Simulation summary

When H2AsPZrO6 (P3) is calculated with r²SCAN+D3(BJ), the ΔEf is -2.00 eV per atom.
We ran PBEsol on AuAlS2 (P42/m) (remark: doubtful: it relaxed to a cell whose proportions differ from the given one's by over 8%) and found that its ΔEf is -0.65 eV per atom.
We ran r²SCAN+rVV10 on BiCmI6 (C2) and found that its ΔEf is -1.01 eV per atom.
When BeMgHgSe3 (Cm) is calculated with MACE-MPA-0 (machine-learned potential), the ΔEf is -0.71 eV per atom.